DFT results

PET-OMat-S (machine-learned potential) gives RbGaGeBr6 [P312] a unit cell volume (Z = 1) of 333.9 Å³ and a volume per atom of 37.10 Å³.
r²SCAN predicts that Mg3AgGa [C2/m] has a unit cell volume (Z = 4) of 384.0 Å³.
r²SCAN predicts that Ti3NTe [Cmcm] has a unit cell volume (Z = 4) of 300.6 Å³ and a volume per atom of 15.03 Å³.
HSE06 gives La5Cr5O14 [C2/c] a unit cell volume of 1164 Å³ and a number of formula units Z of 4.
PBEsol gives ScInAlN3 [P3m1] a unit cell volume of 64.13 Å³ and a number of atoms in the cell of 6.
MS-B86bl gives CV2 [P-3m1] a unit cell volume of 32.36 Å³ and a number of atoms in the cell of 3.
r²SCAN gives RuRhInSn [F-43m] a unit cell volume of 263.9 Å³ and a number of formula units Z of 4.
r2SCAN+rVV10 gives Sr2SiTe2Se2 [P2_1/m] a unit cell volume of 423.2 Å³ and a number of atoms in the cell of 14.